Compound; Space group; Case; Functional; Remark; Result
Cs3Ag2UBr9; P-3m1; -; r²SCAN+U; -; computed band gap 0.74 eV
Cu2HgGeTe2Se2; Fmm2; -; r²SCAN+rVV10; -; "absolute value of eQV_zz/h at the germanium nucleus 6.29 MHz; maximum germanium nuclear quadrupole resonance (NQR) frequency 1.02 MHz; electric field gradient V_zz at Te 40.0 ×10²¹ V/m²; electric field gradient asymmetry η at the tellurium nucleus 0.86; electric field gradient V_zz at Se 25.9 ×10²¹ V/m²; electric field gradient asymmetry η at the selenium nucleus 0.23"
InTaSe2; P-6m2; -; r2SCAN; -; "intraband plasma frequency 3.59 eV; RMS Fermi velocity 5.56 ×10⁵ m/s; ρ·λ 23.0 ×10⁻¹⁶ Ω m²; smallest intraband plasma frequency 2.96 eV; maximum Drude plasma frequency 3.87 eV; ρλ product along the best axis 19.7 ×10⁻¹⁶ Ω m²"
Rb3Ce2PuSe6; C2/m; -; r²SCAN+rVV10; -; "rubidium 4p occupation number per atom 6.0; occupied Rb 4p band center relative to the valence band maximum -11.70 eV; cerium 5d occupation number per atom 1.7; cerium 4f occupation number per atom 1.2; occupied Ce 4f band center relative to the valence band maximum -0.24 eV; plutonium 6d occupation number per atom 2.0"
La3GaTe6; Cmc21; -; HSE06; -; "computed direct band gap 1.67 eV; computed E_g (with SOC) 1.33 eV; computed min. direct gap (incl. SOC) 1.47 eV"
Ag2ZnSnS4; I-42m; -1% biaxial strain in the (110) plane; HSE06; without LO-TO splitting; highest Γ-point phonon frequency 349 cm-1
Sr2HgNpS5; Cmc21; -; r²SCAN+rVV10; -; "valence-band effective DOS at 300 K 1.3e+19 per cm³; separation of the two highest valence bands in the VBM spin channel 0.13 eV; energy distance to the opposite-spin VBM 0.21 eV"
Zr2Rh5ZnB2; P4/mbm; -; r2SCAN; -; "CIELAB lightness L* 77; a* 3; yellowness (b*) 4; C* value in CIELAB color space 5"